Compound & Symmetry & Method & Remark & Result \\
\hline
Ag2PbSnBr6 & No. 148 & r2SCAN+rVV10 & - & volume of the conventional unit cell (hexagonal axes) 929.4 Å³; number of formula units Z 3; volume per atom 30.98 Å³ \\
Al6AsSb5 & No. 156 & DFT (PBEsol) & - & volume of the conventional unit cell 337.1 Å³; number of atoms in the cell 12 \\
In3AlAs3Sb & Pmm2 & DFT (PBEsol) & - & volume of the conventional unit cell 226.6 Å³; number of atoms in the cell 8 \\
LaAu4In2 & I4/mmm & DFT (r2SCAN) & - & volume of the conventional unit cell 296.2 Å³; number of formula units Z 2 \\
Co4Ni3Pt & No. 10 & SevenNet-l3i5 (machine-learned potential) & - & volume of the conventional unit cell 91.62 Å³; number of atoms in the cell 8; volume per atom 11.45 Å³ \\
Ag2Cu3Se4 & P-43m & SevenNet-l3i5 (machine-learned potential) & - & volume of the conventional unit cell (9 atoms) 199.3 Å³ \\
RuCu4Al7 & Pmmm & DFT (PBE) & - & volume of the conventional unit cell 194.3 Å³; number of atoms in the cell 12 \\
RuCoAl2 & No. 225 & DFT (PBEsol) & - & volume of the conventional unit cell 197.6 Å³; number of atoms in the cell 16 \\
BiSb3Se6 & No. 160 & DFT (LDA) & - & volume of the conventional unit cell (hexagonal axes, Z = 3) 779.7 Å³ \\
PdGa & No. 221 & HSEsol & - & volume of the conventional unit cell (Z = 1) 28.43 Å³; volume per atom 14.22 Å³ \\
Ru5CuAl6 & No. 71 & DFT (r2SCAN) & - & volume of the conventional unit cell (24 atoms) 316.6 Å³; volume per atom 13.19 Å³ \\
CoIrPt2Si2 & No. 115 & SOGGA11 & - & volume of the conventional unit cell 83.96 Å³; number of formula units Z 1; volume per atom 13.99 Å³ \\
HfMn3Fe3Si5Ge & No. 1 & DFT (PBEsol) & not the ground state & volume of the conventional unit cell 160.2 Å³; number of formula units Z 1 \\
Sb2AsBi & No. 122 & DFT (PBEsol) & - & volume of the conventional unit cell (16 atoms) 428.7 Å³ \\
KB6 & No. 221 & PET-OMAD-S (machine-learned potential) & - & volume of the conventional unit cell 74.14 Å³; number of formula units Z 1 \\
Ho2EuWB7 & Cmcm & PBE+U & - & volume of the conventional unit cell (44 atoms) 532.0 Å³ \\
TiPtSi & No. 216 & LAK & - & volume of the conventional unit cell (12 atoms) 205.8 Å³; volume per atom 17.15 Å³ \\
VTa2N3 & No. 155 & DFT (PBEsol) & - & volume of the conventional unit cell (hexagonal axes) 179.1 Å³; number of formula units Z 3 \\
AgCu2SbSe4 & No. 121 & DFT (PBEsol) & - & volume of the conventional unit cell 376.2 Å³; number of atoms in the cell 16 \\
In6GaP2Sb5 & No. 160 & DFT (PBEsol) & - & volume of the conventional unit cell (hexagonal axes) 1307 Å³; number of formula units Z 3; volume per atom 31.11 Å³ \\
LiAgTe & No. 67 & MACE-MPA-0 (machine-learned potential) & - & volume of the conventional unit cell 334.3 Å³; number of atoms in the cell 12 \\
ordered CdS0.5Te0.5 & No. 156 & DFT (PBEsol) & - & volume of the conventional unit cell (4 atoms) 117.2 Å³ \\
wurtzite MgO & P63mc & DFT (PBEsol) & - & volume of the conventional unit cell 47.40 Å³; number of formula units Z 2 \\
ZrVO4 & P2/c & r2SCAN+U & - & volume of the conventional unit cell 124.9 Å³; number of atoms in the cell 12 \\
Er3Co2Ge4 & C2/m & DFT (r2SCAN) & - & volume of the conventional unit cell (18 atoms) 327.6 Å³; volume per atom 18.20 Å³ \\
Ni5Sn & Cmmm & PET-OMat-S (machine-learned potential) & - & volume of the conventional unit cell 146.1 Å³; number of atoms in the cell 12 \\
RbKGaF5 & Pmmm & r2SCAN+D4 & - & volume of the conventional unit cell (8 atoms) 140.4 Å³ \\
LaB6 & No. 221 & DFT (PBE) & - & volume of the conventional unit cell 71.75 Å³; number of atoms in the cell 7; volume per atom 10.25 Å³ \\
In2Al2NAs3 & No. 156 & hybrid DFT (HSE06) & - & volume of the conventional unit cell 177.5 Å³; number of formula units Z 1 \\
hcp Cd & No. 194 & DFT (r2SCAN) & - & volume of the conventional unit cell 43.80 Å³; number of atoms in the cell 2 \\
CuAu-ordered InCuS2 & - & hybrid DFT (HSE06) & - & volume of the conventional unit cell 86.11 Å³; number of formula units Z 1 \\
Sr10V6O25 & No. 174 & DFT (r2SCAN) & - & volume of the conventional unit cell (Z = 1) 653.5 Å³ \\